Computed values

compound, space group, method, remark, result
InSb2Se, "C2/m, #12", r2SCAN with spin–orbit coupling, "The undoped crystal's own electrons and holes change the coefficient by 10 μV/K or more up to 10¹⁹ per cm³ at 300 K, up to 10²⁰ at 600 K and up to 10²⁰ at 900 K, and the second set's often at heavier doping and lower temperature too. Those values hang on the overlap, and on giving electrons and holes the same relaxation time. r2SCAN can close a real gap. HSE06 gives these bands a gap of 0.17 eV", undoped Seebeck coefficient with scattering by density of states (300 K) -40 μV/K; undoped Seebeck coefficient with scattering by density of states (900 K) 28 μV/K
Nb3TeI7, "P3m1, #156", r2SCAN with spin–orbit coupling, "The undoped crystal's own electrons and holes change the coefficient by 10 μV/K or more up to 10¹⁹ per cm³ at 600 K and up to 10²⁰ at 900 K, and the second set's often at heavier doping and lower temperature too. Those values, of which some even have their sign reversed, hang on the gap, and on giving electrons and holes the same relaxation time. r2SCAN usually makes a gap too narrow. HSE06 gives these bands a gap of 1.08 eV", undoped Seebeck coefficient with scattering by density of states (300 K) -628 μV/K; undoped Seebeck coefficient with scattering by density of states (600 K) -413 μV/K; undoped Seebeck coefficient with scattering by density of states (900 K) -296 μV/K
titanium(IV) sulfide (TiS2), "R-3m, #166", r2SCAN with spin–orbit coupling, "The undoped crystal's own electrons and holes change the coefficient by 10 μV/K or more up to 10¹⁹ per cm³ at 300 K, up to 10²⁰ at 600 K and up to 10²⁰ at 900 K, and the second set's often at heavier doping and lower temperature too. Those values hang on the gap, and on giving electrons and holes the same relaxation time. r2SCAN usually makes a gap too narrow. HSE06 gives these bands a gap of 0.61 eV", undoped Seebeck coefficient with scattering by density of states (300 K) 251 μV/K; undoped Seebeck coefficient with scattering by density of states (600 K) 161 μV/K; undoped Seebeck coefficient with scattering by density of states (900 K) 134 μV/K
K2Ba3Cu2Sb2S10, "C2/m, #12", r2SCAN with spin–orbit coupling, "The undoped crystal's own electrons and holes change the coefficient by 10 μV/K or more up to 10¹⁸ per cm³ at 900 K, and the second set's often at heavier doping and lower temperature too. Those values hang on the gap, and on giving electrons and holes the same relaxation time. r2SCAN usually makes a gap too narrow", undoped Seebeck coefficient with scattering by density of states (900 K) -526 μV/K
ordered Sb2Se0.75S2.25, "P-1, #2", r2SCAN with spin–orbit coupling, "The undoped crystal's own electrons and holes change the coefficient by 10 μV/K or more up to 10¹⁸ per cm³ at 900 K, and the second set's often at heavier doping and lower temperature too. Those values hang on the gap, and on giving electrons and holes the same relaxation time. r2SCAN usually makes a gap too narrow. In the DFT code and without spin-orbit coupling, HSE06 gives these bands a gap of 1.68 eV", undoped Seebeck coefficient with scattering by density of states (600 K) -899 μV/K; undoped Seebeck coefficient with scattering by density of states (900 K) -665 μV/K
Sn6SiO8, "F-43m, #216", r2SCAN with spin–orbit coupling, -, undoped Seebeck coefficient with scattering by density of states (900 K) -922 μV/K
BiCu2AlSe4, "I-42m, #121", r2SCAN with spin–orbit coupling, "The undoped crystal's own electrons and holes change the coefficient by 10 μV/K or more up to 10¹⁹ per cm³ at 300 K, up to 10²⁰ at 600 K and up to 10²⁰ at 900 K, and the second set's often at heavier doping and lower temperature too. Those values hang on the gap, and on giving electrons and holes the same relaxation time. r2SCAN usually makes a gap too narrow. HSE06 gives these bands a gap of 0.38 eV", undoped Seebeck coefficient with scattering by density of states (300 K) -110 μV/K; undoped Seebeck coefficient with scattering by density of states (600 K) -118 μV/K; undoped Seebeck coefficient with scattering by density of states (900 K) -115 μV/K
ordered CuGaTe1.5Se0.5, "C2, #5", r2SCAN with spin–orbit coupling, "The undoped crystal's own electrons and holes change the coefficient by 10 μV/K or more up to 10¹⁹ per cm³ at 900 K, and the second set's often at heavier doping and lower temperature too. Those values hang on the gap, and on giving electrons and holes the same relaxation time. r2SCAN usually makes a gap too narrow. HSE06 gives these bands a gap of 1.19 eV", undoped Seebeck coefficient with scattering by density of states (300 K) -976 μV/K; undoped Seebeck coefficient with scattering by density of states (600 K) -484 μV/K; undoped Seebeck coefficient with scattering by density of states (900 K) -320 μV/K
LaZnSn, P63/mmc, HSE06 with spin–orbit coupling, -, undoped Seebeck coefficient with scattering by density of states (900 K) -2 μV/K
ordered Ba0.5Ca0.5AgP, "P-3m1, #164", HSE06 with spin–orbit coupling, -, undoped Seebeck coefficient with scattering by density of states (300 K) 896 μV/K; undoped Seebeck coefficient with scattering by density of states (600 K) 479 μV/K; undoped Seebeck coefficient with scattering by density of states (900 K) 335 μV/K